Calculated properties

NbSi$_2$C$_3$ (#119) by PBEsol+DMFT -> γ$_{el}$ 7.932 mJ/(mol K²)
VRe (#221) by PBEsol+DMFT -> γ$_{el}$ 2.916 mJ/(mol K²)
TiAl$_2$ (#11), cell parameters taken from NiAl$_2$ by PBEsol+DMFT -> γ$_{el}$ 6.291 mJ/(mol K²)
VCrP8 (C2) by PBEsol+DMFT -> γ$_{el}$ 9.23 mJ/(mol K²)
TaRu$_5$Si$_4$ (#123), -0.75% equibiaxial strain in (110) by PBEsol+DMFT -> γ$_{el}$ 8.78 mJ/(mol K²)
Ru$_3$Co$_3$Cu$_2$ (#25) by PBEsol+DMFT -> γ$_{el}$ 56.720 mJ/(mol K²)
Co$_3$Zn$_4$ (#166), cell parameters taken from Ir$_3$Zn$_4$ by PBEsol+DMFT (remark: doubtful: a control may not isolate what it is meant to, or may not be quite as described) -> γ$_{el}$ 51.898 mJ/(mol K²)
Ti$_2$V$_3$Rh (#166) by PBEsol+DMFT -> γ$_{el}$ 9.822 mJ/(mol K²)